Computed values

r²SCAN+U+rVV10 predicts that FeSb2F8 (P-1) has a band gap pressure coefficient of -7.3 meV/GPa, a theoretical dE_g/d ln V of 0.23 eV, a theoretical direct-gap volume deformation potential aV of 0.28 eV, a volume dependence of the magnetic moment, ∂ln m/∂ln V of 0.01 and a K of 31.0 GPa.

r²SCAN gives CdZnO2 (Cm) a band gap pressure coefficient of 11.2 meV/GPa, a theoretical dE_g/d ln V of -1.46 eV, a theoretical direct-gap volume deformation potential aV of -1.46 eV and a K of 131 GPa.

r²SCAN+rVV10 predicts that orthorhombic LaI3 (Cmcm, no. 63) has a band gap pressure coefficient of -171 meV/GPa, a theoretical dE_g/d ln V of 3.11 eV, a theoretical direct-gap volume deformation potential aV of 1.79 eV and a K of 18.2 GPa.

r²SCAN+U predicts that trigonal PrCrTeO6 (P-31c, no. 163) (remark: 4f levels left out; 4f moments left out) has a band gap pressure coefficient of 18.5 meV/GPa, a theoretical dE_g/d ln V of -2.75 eV, a theoretical direct-gap volume deformation potential aV of -2.82 eV, a volume dependence of the magnetic moment, ∂ln m/∂ln V of 0.13 and a K of 148 GPa.

r²SCAN+rVV10 gives orthorhombic Rb2Hg3Se4 (Ibam, no. 72) a band gap pressure coefficient of 37.1 meV/GPa, a theoretical dE_g/d ln V of -0.94 eV, a theoretical direct-gap volume deformation potential aV of -0.87 eV and a K of 25.4 GPa.

r²SCAN+U predicts that triclinic CaMoO3 (P-1, no. 2) has a band gap pressure coefficient of -9.5 meV/GPa, a theoretical dE_g/d ln V of 1.66 eV, a theoretical direct-gap volume deformation potential aV of 1.91 eV, a volume dependence of the magnetic moment, ∂ln m/∂ln V of 0.37 and a K of 176 GPa.

r²SCAN predicts that rhombohedral Ba4SrHf5O15 (R-3m, no. 166) has a band gap pressure coefficient of 13.0 meV/GPa, a theoretical dE_g/d ln V of -2.23 eV and a K of 172 GPa.

r²SCAN+rVV10 predicts that tetragonal (XeF2)(IF5) (I4/m, no. 87) has a band gap pressure coefficient of -94.5 meV/GPa, a theoretical dE_g/d ln V of 1.66 eV, a theoretical direct-gap volume deformation potential aV of 1.39 eV and a K of 17.5 GPa.

r²SCAN+rVV10 gives orthorhombic KHg(CN)2I (Cmcm, no. 63) a band gap pressure coefficient of -68.3 meV/GPa, a theoretical dE_g/d ln V of 1.28 eV, a theoretical direct-gap volume deformation potential aV of 1.53 eV and a K of 18.7 GPa.

r²SCAN+rVV10 predicts that orthorhombic AuAsSe (Pca21, no. 29) has a band gap pressure coefficient of -157 meV/GPa, a theoretical dE_g/d ln V of 5.30 eV, a theoretical direct-gap volume deformation potential aV of 3.57 eV and a K of 33.8 GPa.

r²SCAN+U predicts that rhombohedral MnIn2SnO6 (R-3, no. 148) has a band gap pressure coefficient of -65.5 meV/GPa, a theoretical dE_g/d ln V of 6.65 eV, a theoretical direct-gap volume deformation potential aV of 6.70 eV, a volume dependence of the magnetic moment, ∂ln m/∂ln V of 0.05 and a K of 101 GPa.

r²SCAN predicts that triclinic Ge5Si11 (P1, no. 1) has a band gap pressure coefficient of -16.8 meV/GPa, a theoretical dE_g/d ln V of 1.50 eV, a theoretical direct-gap volume deformation potential aV of 1.26 eV and a K of 89.2 GPa.